Calculated properties

| Compound | Symmetry | Case | Theory | Calculated energy gap [eV] |
|---|---|---|---|---|
| CoLa6Rh | R-3 | (10-10) slab, 9.7 Å thin film | HSE06 | 0.00 |
| La4RuZn3 | I4/mmm | - | r²SCAN | 0.00 |
| Al15As31Ga16Si2 | R3m | - | HSEsol | 0.43 |
| CoIr4Zn | P4/mmm | - | HSE06 | 0.00 |
| CdOSrTe | P63mc | at the lattice parameters of SrZnOTe | HSE06 | 2.30 |
| Al5Ni2Sr | Immm | - | r²SCAN | 0.00 |
| Bi2HfN2S2 | I4/mmm | - | r²SCAN | 0.00 |
| Rb2TlNpBr6 | P21/c | - | HSE06 | 3.64 |